Computed values

KBeNbO4 (P63) / r²SCAN / cell volume V (14 atoms): 217.6 Å³ / volume per atom: 15.54 Å³
Fe3CoPtNi (#156) / EAM (force field) / cell volume V: 68.75 Å³ / number of atoms in the cell: 6 / volume per atom: 11.46 Å³
rocksalt strontium monosulfide / PBE+D3(BJ) / cell volume (8 atoms): 214.9 Å³ / volume per atom: 26.87 Å³
MgW4AlC2 (P-6m2) / r2SCAN+SOC / volume of the unit cell: 108.9 Å³ / number of atoms in the cell: 8
Au2HfAl (Fm-3m) / r2SCAN+rVV10 / unit cell volume: 281.0 Å³ / number of atoms in the cell: 16
W2NbCrN4 (P3m1) / CHGNet 0.3.0 (machine-learned potential) / cell volume V: 161.4 Å³ / number of formula units Z: 2
AuGaTe2 (#122) / HSE / unit-cell volume: 480.3 Å³ / number of formula units Z: 4 / volume per atom: 30.02 Å³
NaMgF3 (Pnma) / r²SCAN / volume of the unit cell: 222.3 Å³ / number of formula units Z: 4
LaCoAl5 (P4/mmm) / AM05 / unit cell volume: 126.7 Å³ / number of atoms in the cell: 7
Hf3P (P42/n) / r²SCAN / unit cell volume (32 atoms): 603.5 Å³
La2Be2GeO7 (P-421m) / r²SCAN / unit cell volume (24 atoms): 292.8 Å³
ordered CdSe0.5Te0.5 (#216) / r²SCAN / unit cell volume: 2049 Å³ / number of atoms in the cell: 64
BaB6 (Pm-3m) / vdW-DF3-opt2 / unit cell volume: 76.72 Å³ / number of formula units Z: 1
SrTiF6 (strontium fluorotitanate) (#166) / PBE0 / conventional cell volume (hexagonal axes): 316.6 Å³ / number of atoms in the cell: 24
K2SrSnTe4 (#121) / GGA-PBEsol / volume of the unit cell: 559.7 Å³ / number of atoms in the cell: 16 / volume per atom: 34.98 Å³
Mg2Au3Ag2Hg2 (#8) / r²SCAN / unit-cell volume: 329.6 Å³ / number of atoms in the cell: 18